Calculated properties

At the r²SCAN+rVV10 level, VNi3(101) deposited on trigonal Pr2O3(0001) shows a minimum distance across the interface d_min of 1.87 angstrom and an interface dipole Δ of 1.10 eV.
According to r²SCAN+rVV10, I41/amd Mo2N(101) on F-43m ScPtSb(110) has a minimum distance across the interface d_min of 2.47 angstrom and an interface dipole Δ of -0.46 eV.
According to r²SCAN+rVV10, P6/mmm LaGa2(0001) on P63/mmc MoTe2(0001) has a minimum distance across the interface d_min of 3.23 angstrom and an interface dipole Δ of -1.24 eV.
At the r²SCAN+rVV10 level, NiGe(001) deposited on Bi4Si3O12(100) shows a minimum distance across the interface d_min of 1.84 angstrom and an interface dipole Δ of 0.84 eV.
According to r²SCAN+rVV10, TaB2(10-12) deposited on Ca4Al6O13(100) has a minimum distance across the interface d_min of 1.97 angstrom and an interface dipole Δ of 1.04 eV.
At the r²SCAN+rVV10 level, LaTe(100) deposited on Ga2Se3(010) shows a minimum distance across the interface d_min of 2.96 angstrom and an interface dipole Δ of -1.45 eV.
At the r²SCAN+rVV10 level, YB12(111) deposited on Rb2Te(111) shows a minimum distance across the interface d_min of 3.22 angstrom.
According to r²SCAN+rVV10, ScSe(100) deposited on TiNiSn(100) has a minimum distance across the interface d_min of 2.41 angstrom and an interface dipole Δ of -0.479 eV.
According to r²SCAN+rVV10, YB4(100) deposited on RbTmS2(0001) has a minimum distance across the interface d_min of 3.03 angstrom and an interface dipole Δ of 3.02 eV.
At the r²SCAN+rVV10 level, SiO2(100) (P41212) deposited on Si2CN4(100) shows a minimum distance across the interface d_min of 1.61 angstrom.
At the r²SCAN+rVV10 level, GaAs(100) deposited on ZnSe(100), lattice match 2 shows a closest atomic contact across the interface of 2.39 angstrom.
According to r²SCAN+rVV10, Fe3C(110) deposited on KNdS2(10-14) has a minimum distance across the interface d_min of 2.27 angstrom and an interface dipole Δ of 1.33 eV.